When Ti2InGe [P4/mmm] is calculated with PBEsol+DMFT, the electronic specific-heat coefficient γ is 5.804 mJ/(mol K²).
We ran PBEsol+DMFT on Hf5Os4Co [P4/mmm] and found that its electronic specific-heat coefficient γ is 9.95 mJ/(mol K²).
When Ti2S3Te [P3m1] is calculated with PBEsol+DMFT, the electronic specific-heat coefficient γ is 4.878 mJ/(mol K²).
When the (110) VCo3Ga2 surface [P4/mmm] (d_slab = 3.8 Å) is calculated with PBEsol+DMFT, the electronic specific-heat coefficient γ is 57.702 mJ/(mol K²).
We ran PBEsol+DMFT on monoclinic vanadium(IV) telluride (VTe2) and found that its electronic specific-heat coefficient γ is 13.203 mJ/(mol K²).
When MoNi7 [Fm-3m] is calculated with PBEsol+DMFT, the electronic specific-heat coefficient γ is 29.640 mJ/(mol K²).
When MnFe6Al5 [Cmmm] (-1% biaxial strain in the (001) plane) is calculated with PBEsol+DMFT, the electronic specific-heat coefficient γ is 138.5 mJ/(mol K²).
When CuFeCoSnGe [Pmma] is calculated with PBEsol+DMFT, the electronic specific-heat coefficient γ is 20.405 mJ/(mol K²).
When CoNi4 [I4/m] ([110]–[001] shear strain: +4.5%) is calculated with PBEsol+DMFT, the electronic specific-heat coefficient γ is 127.75 mJ/(mol K²).
When SrCo2Ga [Pmmn] is calculated with PBEsol+DMFT, the electronic specific-heat coefficient γ is 66.40 mJ/(mol K²).
When VMnCoPt [Pmmm] is calculated with PBEsol+DMFT, the electronic specific-heat coefficient γ is 34.908 mJ/(mol K²).
We ran PBEsol+DMFT on TiMo2AlC2 [P63/mmc] and found that its electronic specific-heat coefficient γ is 7.386 mJ/(mol K²).
We ran PBEsol+DMFT on MnP-type nickel monogermanide (NiGe) ([100]–[001] shear strain: +3.6%) and found that its electronic specific-heat coefficient γ is 1.474 mJ/(mol K²).
We ran PBEsol+DMFT on Ir2Co5 [R-3m] ((0001) in-plane biaxial strain of +2.25%, no out-of-plane cell relaxation) and found that its electronic specific-heat coefficient γ is 95.20 mJ/(mol K²).
When CoTaNbSe6 [Cm] is calculated with PBEsol+DMFT, the electronic specific-heat coefficient γ is 36.207 mJ/(mol K²).
We ran PBEsol+DMFT on RuWMoO8 [Cm] and found that its electronic specific-heat coefficient γ is 8.92 mJ/(mol K²).
When Ba2CoAgC [P4/mmm] (under 1.5 GPa pressure) is calculated with PBEsol+DMFT, the electronic specific-heat coefficient γ is 17.560 mJ/(mol K²).
When CaNi2Sb2 [I4/mmm] is calculated with PBEsol+DMFT, the electronic specific-heat coefficient γ is 6.030 mJ/(mol K²).
When Co2AgAl [P3m1] (+2% uniaxial strain along [1-100]) is calculated with PBEsol+DMFT, the electronic specific-heat coefficient γ is 62.20 mJ/(mol K²).
We ran PBEsol+DMFT on Nb2VS2Se4 [P3m1] and found that its electronic specific-heat coefficient γ is 32.796 mJ/(mol K²).
We ran PBEsol+DMFT on Zr2V3W [R-3m] and found that its electronic specific-heat coefficient γ is 29.838 mJ/(mol K²).
When Co2Al3 [P-3m1] is calculated with PBEsol+DMFT, the electronic specific-heat coefficient γ is 13.785 mJ/(mol K²).
When Ti5MoRh4 [P4/mmm] is calculated with PBEsol+DMFT, the electronic specific-heat coefficient γ is 24.71 mJ/(mol K²).
We ran PBEsol+DMFT on Hf2Ti2O [P4/mmm] (+2% uniaxial strain along [110], other dimensions held) and found that its electronic specific-heat coefficient γ is 10.045 mJ/(mol K²).
We ran PBEsol+DMFT on CrCo8 [I4/mmm] (ε_[100] = +2.4%, uniaxial) and found that its electronic specific-heat coefficient γ is 73.692 mJ/(mol K²).
When Ir3RuO8 [R-3] is calculated with PBEsol+DMFT, the electronic specific-heat coefficient γ is 33.80 mJ/(mol K²).
When CrV2MoN4 [P-3m1] is calculated with PBEsol+DMFT, the electronic specific-heat coefficient γ is 10.232 mJ/(mol K²).
When MgCo2B2 [I4/mmm] is calculated with PBEsol+DMFT, the electronic specific-heat coefficient γ is 3.135 mJ/(mol K²).
When the (11-20) V2AlN surface [R-3m] (d_slab = 4.3 Å) is calculated with PBEsol+DMFT, the electronic specific-heat coefficient γ is 13.180 mJ/(mol K²).
We ran PBEsol+DMFT on Hf4CrN4 [I4/m] and found that its electronic specific-heat coefficient γ is 15.462 mJ/(mol K²).
We ran PBEsol+DMFT on CoCu3Ni [Cm] and found that its electronic specific-heat coefficient γ is 88.65 mJ/(mol K²).
We ran PBEsol+DMFT on AgPdSn [F-43m] and found that its electronic specific-heat coefficient γ is 2.985 mJ/(mol K²).